r2SCAN+D3(BJ)-ATM gives Hf2CP [R3m, no. 160] (remark: doubtful: it includes the strain energy of another functional's geometry) a formation energy per atom of -0.6 eV/atom. LAK gives Pb2TeS5 [C2/c] (remark: doubtful: it includes the strain energy of another functional's geometry) a formation energy per atom of -0.2 eV/atom. r2SCAN+rVV10 predicts that YCu3O6 [R-3m, no. 166] (spin-paired calculation) has a formation energy per atom of -1.3 eV/atom. DFT (r2SCAN) predicts that TaNb6Bi [Pm-3] has a formation energy per atom of 0.0 eV/atom. r2SCAN+rVV10 predicts that AuBr3 [P21/c, no. 14] has a formation energy per atom of -0.2 eV/atom. As measured, it has a formation enthalpy of -54 kJ/mol (298 K). r2SCAN+rVV10 gives Hg2CdZnSe4 [I-42m, no. 121] a formation energy per atom of -0.5 eV/atom. DFT (r2SCAN) gives Ti2MoWC2 [P3m1, no. 156] (SL with (m, n) = (2, 2)) (remark: doubtful: it includes the strain energy of another functional's geometry) a formation energy per atom of -0.5 eV/atom. DFT (r2SCAN) predicts that AlGeO(BO3) [Pnma, no. 62] has a formation energy per atom of -2.5 eV/atom. DFT (r2SCAN) predicts that BaAg2Tl [Pmma, no. 51] has a formation energy per atom of -0.3 eV/atom. DFT-PBEsol predicts that Tb2W2Ge2C [C2/m] has a formation energy per atom of -0.5 eV/atom. PET-OMat-S+D3(BJ) (machine-learned potential) predicts that ScInAl4N6 [Cm, no. 8] has a formation energy per atom of -1.3 eV/atom. DFT-PBEsol gives half-Heusler HfPdSn a formation energy per atom of -0.8 eV/atom.